{"compound": "Ti2TaZn2", "space_group": "I4/mmm, #139", "method": "r2SCAN meta-GGA", "θCW [K]": 169}